{"formula": "MgInBr3", "sg": "Pnma", "xc": "r2SCAN+rVV10", "net magnetization [μB per atom]": 0.0}
{"formula": "YZr2Bi", "sg": "Cmcm", "xc": "r²SCAN", "remark": "the magnetic order is undecided", "net magnetization [μB per atom]": 0.1}
{"formula": "CuNiO2", "sg": "C2/m", "case": "ε_biax = +1% in the (001) plane, all other strains zero", "xc": "r2SCAN+rVV10", "remark": "doubtful", "net magnetization [μB per atom]": 0.2}
{"formula": "RbAmO2F2(11-20) slab", "sg": "R-3m", "case": "4.2-Å-thick slab", "xc": "r²SCAN", "net magnetization [μB per atom]": 0.7}
{"formula": "Na2CaTa2Nb2O8", "sg": "P2/m", "xc": "r²SCAN", "net magnetization [μB per atom]": 0.0}
{"formula": "MgNiIr", "sg": "Imma", "xc": "r²SCAN", "remark": "the magnetic order is undecided", "net magnetization [μB per atom]": 0.0}
{"formula": "Cd3ZnSn4As8", "sg": "P-4", "xc": "rev-vdW-DF2", "net magnetization [μB per atom]": 0.0}
{"formula": "Cu2Ge2MoTe5", "sg": "P2/c", "xc": "r2SCAN+rVV10", "net magnetization [μB per atom]": 0.0}